Simulation summary

According to r2SCAN, K5PO4F2 in Amm2 has an electron density-of-states effective mass of 0.62 m0, a NC (300 K) of 1.2e+19 cm^-3, an energy of the next conduction band above the lowest one of 1.89 eV, an effective mass of holes of 7.5 m0, a hole density-of-states effective mass of 19 m0 and a VB effective density of states at 300 K of 2e+21 cm^-3.
According to r2SCAN+rVV10, C10H4F4O2 in P-1 has an electron density-of-states effective mass of 1.9 m0, a NC (300 K) of 6.3e+19 cm^-3, an energy of the next conduction band above the lowest one of 0.26 eV, an effective mass of holes of 33 m0, a hole density-of-states effective mass of 9.5 m0 and a VB effective density of states at 300 K of 7.3e+20 cm^-3.